We ran r²SCAN on orthorhombic ZnGeN2 (Pna21) and found that its refractive index n_a (E ∥ a) is 2.345, its refractive index for light polarized along the b axis is 2.336 and its n (E ∥ c) is 2.368. Measurements on ZnGeN2 (Pna21) find a refractive index of 2.34 (film, at 632.8 nm, in the basal plane, TM guided mode, assumed to be n_y) and a refractive index of 2.46 (film, at 632.8 nm, along c, ellipsometry).
When NaLa2(CO3)3F (P-6m2, #187) is calculated with r²SCAN, the n (E ⊥ c) is 1.784 and the n (E ∥ c) is 1.602.
When BaAsSe2 (C2, #5) is calculated with r²SCAN, the refractive index with the optical electric field at polar angle 5° from the z-axis and azimuthal angle 0° from the x-axis is 2.408, the refractive index for light polarized along the b axis is 2.448 and the refractive index with the optical electric field at polar angle 85° from the z-axis and azimuthal angle 180° from the x-axis is 3.049.
When BaAg2SnSe3S (P1, #1) is calculated with r²SCAN, the refractive index with the optical electric field at polar angle 89° from the z-axis and azimuthal angle −128° from the x-axis is 2.471, the refractive index with the optical electric field at polar angle 49° from the z-axis and azimuthal angle −37° from the x-axis is 2.649 and the refractive index with the optical electric field at polar angle 41° from the z-axis and azimuthal angle 141° from the x-axis is 2.757.